First-principles data

crystal, symmetry, theory, result
K2BaCaCl6, "P21/c, #14", r²SCAN+rVV10, NN Ca–Cl separation 2.71 Å; NN Ba–Cl separation 3.02 Å; NN K–Cl separation 3.10 Å
Fr2LiMnH6, P-3m1, r2SCAN meta-GGA, NN Mn–H separation 1.67 Å; NN Li–H separation 1.99 Å; NN Fr–H separation 3.22 Å
Na2PaTaN4, "P2/m, #10", r2SCAN meta-GGA, NN Ta–N separation 2.09 Å; NN Pa–N separation 2.27 Å; NN Na–N separation 2.55 Å
HfZr2Sn4Sb2, "C2, #5", r2SCAN meta-GGA, NN Sn–Sn separation 2.97 Å; NN Hf–Sb separation 2.98 Å; NN Zr–Sb separation 2.99 Å; NN Zr–Sn separation 3.00 Å
Pr2Zn5Pb, "Cmcm, #63", r2SCAN meta-GGA, NN Zn–Zn separation 2.54 Å; NN Zn–Pb separation 2.72 Å; NN Pr–Zn separation 3.12 Å
Rb3K3HgF8, "R-3m, #166", r2SCAN meta-GGA, NN Hg–F separation 2.33 Å; NN K–F separation 2.66 Å; NN Rb–F separation 2.77 Å
BC20BrF14, "P-1, #2", r²SCAN+rVV10, NN C–F separation 1.32 Å; NN C–C separation 1.37 Å; NN B–C separation 1.55 Å; NN B–Br separation 1.89 Å
La8Si5ON14, "P-1, #2", r2SCAN meta-GGA, NN Si–O separation 1.69 Å; NN Si–N separation 1.70 Å; NN La–N separation 2.43 Å; NN La–O separation 2.45 Å
ordered Cu3Ga0.75Al0.25, "P4/mmm, #123", r2SCAN meta-GGA, NN Cu–Al separation 2.57 Å; NN Cu–Cu separation 2.57 Å; NN Cu–Ga separation 2.58 Å
Ti2Zn2In, "Cmmm, #65", r2SCAN meta-GGA, NN Zn–Zn separation 2.44 Å; NN Zn–In separation 2.70 Å; NN Ti–Zn separation 2.80 Å
spinel ZnSc2Te4, -, r²SCAN+rVV10, NN Zn–Te separation 2.64 Å; NN Sc–Te separation 2.91 Å
ScSnTe3, "P21/m, #11", r²SCAN+rVV10, NN Sc–Te separation 2.83 Å; NN Sn–Te separation 2.96 Å
Ag2SnTeS2, Cmc21, r²SCAN+rVV10, NN Sn–S separation 2.39 Å; NN Ag–S separation 2.51 Å; NN Sn–Te separation 2.79 Å
AgBi2F8, "C2/m, #12", r2SCAN meta-GGA, NN Ag–F separation 2.20 Å; NN Bi–F separation 2.31 Å
Tl2InUS4, "P2/m, #10", r²SCAN+rVV10, NN In–S separation 2.68 Å; NN U–S separation 2.75 Å; NN Tl–S separation 3.19 Å
Ti4Zn3Sn, "Pmma, #51", r2SCAN meta-GGA, NN Ti–Ti separation 2.72 Å; NN Ti–Zn separation 2.81 Å; NN Zn–Zn separation 2.81 Å; NN Zn–Sn separation 2.87 Å